First-principles data

We ran DFT (r2SCAN) on Mg2Zn2Ga3 (C2/m) (remark: metallic, and in good metals electrons carry most of the heat) and found that its bulk over shear modulus is 3.44, its longitudinal sound speed is 4.06 km/s, its transverse sound speed is 1.86 km/s, its mean sound speed is 2.10 km/s, its Debye temperature is 239 K and its minimum lattice thermal conductivity is 0.63 W/(m K).
We ran DFT (r2SCAN) on Nb5W2 (I4/mmm) (remark: metallic, and in good metals electrons carry most of the heat) and found that its bulk over shear modulus is 4.16, its longitudinal sound speed is 4.90 km/s, its transverse sound speed is 2.09 km/s, its mean sound speed is 2.36 km/s, its Debye temperature is 272 K and its minimum lattice thermal conductivity is 0.76 W/(m K).
When Ir3Sn7 (Im-3m) is calculated with DFT (r2SCAN) (remark: metallic, and in good metals electrons carry most of the heat), the bulk over shear modulus is 1.74, the longitudinal sound speed is 4.52 km/s, the transverse sound speed is 2.58 km/s, the mean sound speed is 2.86 km/s, the Debye temperature is 309 K and the minimum lattice thermal conductivity is 0.71 W/(m K).
We ran r2SCAN+U on Mg5Ti13O30 (Cm) and found that its bulk over shear modulus is 2.26, its longitudinal sound speed is 8.71 km/s, its transverse sound speed is 4.59 km/s, its mean sound speed is 5.13 km/s, its Debye temperature is 678 K and its minimum lattice thermal conductivity is 2.0 W/(m K).